{"formula": "S2 Se4 Sn1 Ti2", "sg": "P3m1", "xc": "rev-vdW-DF2", "unit cell volume (9 atoms) [Å³]": 200.5, "volume per atom [Å³]": 22.28}
{"formula": "rock-salt LaTe", "xc": "PBEsol", "unit cell volume (8 atoms) [Å³]": 260.9}
{"formula": "ScBe3As3", "sg": "R-3", "xc": "r²SCAN", "unit-cell volume (hexagonal axes) [Å³]": 695.9, "number of formula units Z": 6}
{"formula": "Ba6 O14 Ru3", "sg": "P3", "xc": "r²SCAN", "volume of the conventional unit cell (23 atoms) [Å³]": 412.8}
{"formula": "tetragonal rutile SnO2", "xc": "LDA", "cell volume (6 atoms) [Å³]": 71.54}
{"formula": "defect chalcopyrite ZnGa2S4", "xc": "r²SCAN0", "cell volume [Å³]": 292.2, "number of atoms in the cell": 14}
{"formula": "Au2 Ta5 Zr1", "sg": "P-4m2", "xc": "EAM (force field)", "conventional cell volume [Å³]": 156.0, "number of formula units Z": 1}
{"formula": "Co2 Ge1 La4 Si3", "sg": "Cm", "xc": "PBEsol", "cell volume (20 atoms) [Å³]": 432.7}
{"formula": "Ti3C2H", "sg": "P-3m1", "xc": "r²SCAN", "cell volume (6 atoms) [Å³]": 60.30}
{"formula": "Cd1 Se1 Sn1 Te1", "sg": "P4mm", "xc": "PET-OMAD-S (machine-learned potential)", "unit-cell volume [Å³]": 108.0, "number of formula units Z": 1}
{"formula": "Mn2WO7", "sg": "P21/c", "xc": "r²SCAN+U+rVV10", "volume of the unit cell [Å³]": 807.2, "number of formula units Z": 8}
{"formula": "Ge1 Ru1 Zr2", "sg": "P21/m", "xc": "PBEsol", "conventional cell volume (8 atoms) [Å³]": 147.2}